| Formula | Symmetry | Functional | Cell volume V [Å³] | Number of atoms in the cell |
|---|---|---|---|---|
| Pb3ZnSSe3 | Amm2 | HSE12 | 446.2 | 16 |